Calculated properties

monoclinic ZnMo₂O₇ [P2₁] by r2SCAN -> hole Frohlich coupling 6.51, mean longitudinal polar phonon 45 meV
rhombohedral Mg₁₆IrAl₁₂ [R3m] by r2SCAN -> computed band gap 0.0 eV
trigonal magnesium orthosilicate [P3̄m1], +3% equibiaxial strain in (0001) by HSE06+BSE -> binding energy of the lowest direct exciton 0.734 eV, refractive index at 589 nm with excitons 1.719; vs experimental value: unstrained Mg2SiO4 (olivine): refractive index 1.65 (at 589 nm, mean index)
orthorhombic Li₃Sr₂YbBiSb₂ [Amm2] by r2SCAN+rVV10 -> field gradient Vzz (Sr) 5.25 ×10²¹ V/m², field gradient's asymmetry (Sr) 0.12, quadrupole coupling size (Sr) 38.7 MHz, highest NQR line (Sr) 6.45 MHz, field gradient Vzz (Bi) -4.31 ×10²¹ V/m², field gradient's asymmetry (Bi) 0.90
triclinic C₆H₁₈Cl₂N₂O₂ [P1̄] by r2SCAN+rVV10 -> bulk over shear modulus 2.60, longitudinal sound speed 4.32 km/s, transverse sound speed 2.18 km/s, mean sound speed 2.44 km/s, Debye temperature 356 K, minimum lattice thermal conductivity 1.2 W/(m K)
monoclinic silicon disulfide [P2₁/c], B_Si, under the most favorable growth conditions for the defect by r2SCAN+rVV10 with HSE06 band edges -> formation energy with Fermi level at valence band top (charge +1) 0.82 eV, formation energy with Fermi level at valence band top (charge 0) 1.16 eV, formation energy with Fermi level at valence band top (charge -1) 2.64 eV
YbClF [P4/nmm] by r2SCAN -> highest mode slope 5.1 cm-1/GPa, highest mode Gruneisen parameter 0.96, least Gruneisen parameter of modes from 50 cm-1 0.96, bulk modulus 63 GPa
monoclinic TlPmGeS₄ [P2₁/m] by r2SCAN+rVV10 shifted to the HSE06 gap -> refractive index at 589 nm (along b) 2.56, refractive index at 589 nm (at 38° from a) 2.57, refractive index at 589 nm (at 20° from c) 2.66